First-principles data

BaSr2(BO3)2 (C2/m) by r²SCAN => quadrupole coupling size (Sr) 46.4 MHz, highest NQR line (Sr) 7.73 MHz, field gradient Vzz (B) 2.66 ×10²¹ V/m², field gradient's asymmetry (B) 0.15, quadrupole coupling size (B) 2.61 MHz, highest NQR line (B) 1.31 MHz
bismuth hafnium fluoride Bi2HfF11 (Ibam) by r²SCAN => quadrupole coupling size (Hf) 940 MHz, highest NQR line (Hf) 192 MHz
LaMgGa2Al2 (P-3m1) by r²SCAN => quadrupole coupling size (Mg) 2.06 MHz, highest NQR line (Mg) 0.617 MHz, field gradient Vzz (Ga) 2.04 ×10²¹ V/m², field gradient's asymmetry (Ga) 0.00, quadrupole coupling size (Ga) 8.44 MHz, highest NQR line (Ga) 4.22 MHz
EuNiIn2 intermetallic (Cmcm) by r²SCAN => quadrupole coupling size (Ni) 9.55 MHz, highest NQR line (Ni) 5.06 MHz, field gradient Vzz (In) 9.00 ×10²¹ V/m², field gradient's asymmetry (In) 0.29, quadrupole coupling size (In) 168 MHz, highest NQR line (In) 27.8 MHz
Sc3Mg2Cu2 intermetallic (Cmmm) by r²SCAN => quadrupole coupling size (Cu) 29.3 MHz, highest NQR line (Cu) 16.1 MHz
Cu2MnSnTe4 (I-42m) by r2SCAN+rVV10 => quadrupole coupling size (Mn) 2.65 MHz, highest NQR line (Mn) 0.794 MHz, field gradient Vzz (Sn) -0.47 ×10²¹ V/m², field gradient's asymmetry (Sn) 0.35, field gradient Vzz (Te) 41.3 ×10²¹ V/m², field gradient's asymmetry (Te) 0.04
Ni2PtAl intermetallic (P4/mmm) by r²SCAN => quadrupole coupling size (Al) 2.33 MHz, highest NQR line (Al) 0.699 MHz
K3CrBrF6 (Pbam) by r2SCAN+U => quadrupole coupling size (Br) 3.13 MHz, highest NQR line (Br) 1.80 MHz
barium magnesium ruthenium germanide BaMgRu2Ge2 (P4mm) by r²SCAN => quadrupole coupling size (Mg) 0.900 MHz, highest NQR line (Mg) 0.270 MHz, field gradient Vzz (Ru) 5.36 ×10²¹ V/m², field gradient's asymmetry (Ru) 0.12, quadrupole coupling size (Ru) 59.6 MHz, highest NQR line (Ru) 17.8 MHz
KCu3O2(AsO4)2 (C2/m) by r²SCAN => quadrupole coupling size (As) 61.8 MHz, highest NQR line (As) 34.5 MHz
zinc vanadium oxide ZnVO3 (P-1) by r2SCAN+U => quadrupole coupling size (V) 9.33 MHz, highest NQR line (V) 1.98 MHz
La5Al2As (I4/mcm) by r²SCAN => quadrupole coupling size (As) 66.9 MHz, highest NQR line (As) 33.5 MHz
calcium bismuth telluride Ca4Bi2Te (I-42d) by r2SCAN+rVV10 => quadrupole coupling size (Bi) 124 MHz, highest NQR line (Bi) 20.1 MHz, field gradient Vzz (Te) 5.21 ×10²¹ V/m², field gradient's asymmetry (Te) 0.00
Na2InAsTe4 (P2/m) by r2SCAN+rVV10 => quadrupole coupling size (As) 11.0 MHz, highest NQR line (As) 5.67 MHz
calcium nickel silicide Ca3Ni4Si4 (I-43m) by r²SCAN => quadrupole coupling size (Ni) 0.537 MHz, highest NQR line (Ni) 0.269 MHz, field gradient Vzz (Si) -4.43 ×10²¹ V/m², field gradient's asymmetry (Si) 0.00
Ni2CoO2(BO3) ludwigite by r2SCAN+U => quadrupole coupling size (B) 2.60 MHz, highest NQR line (B) 1.30 MHz